First-principles data

According to rev-vdW-DF2, RbSnF3 (R3c) has a unit cell volume (hexagonal axes, Z = 6) of 628.2 Å³.
At the vdW-DF2 level, RbK2LaBr6 (R3) shows a unit cell volume (hexagonal axes, Z = 3) of 1293 Å³.
At the HSE06 level, MnPdCuGe2 (I-4m2) shows a unit cell volume (Z = 2) of 163.2 Å³.
According to PBEsol, InGaAlN3 (P3m1) has a unit cell volume of 148.6 Å³ and a number of atoms in the cell of 12.
At the MACE-MPA-0 (machine-learned potential) level, GdH₃ (No. 194) shows a unit cell volume (Z = 2) of 79.14 Å³.
At the PET-OMat-S (machine-learned potential) level, Ti3Co3Si2Ge (P-6) shows a unit cell volume of 118.9 Å³ and a number of formula units Z of 1.
At the PET-OMat-S (machine-learned potential) level, Ga₂AlSb₃ (No. 44) shows a unit cell volume (Z = 2) of 361.0 Å³.
According to PBEsol, WMo (No. 166) has a unit cell volume (hexagonal axes) of 95.32 Å³, a number of formula units Z of 3 and a volume per atom of 15.89 Å³.
At the HSE06 level, InGaTe₃ (No. 14) shows a unit cell volume of 699.3 Å³, a number of formula units Z of 4 and a volume per atom of 34.97 Å³.
According to PBE, VGeO₄ (No. 65) has a unit cell volume (Z = 2) of 119.9 Å³.
According to r2SCAN+rVV10, Ba₂AgBi (No. 225) has a unit cell volume (Z = 4) of 582.9 Å³.
At the PBE level, La₂ScCu₂ (No. 127) shows a unit cell volume of 248.0 Å³ and a number of formula units Z of 2.